Computed values

formula  space group  system  method  spin polarization around the Fermi energy [%]  largest single-site spin moment (m_max) [μB]
Ti3Pb  #223  -  DFT-HSE06  -1.79  0.982
(110)-oriented ScIrCoSn surface  #216  4.4 Å film  r²SCAN+rVV10  -2.23  1.456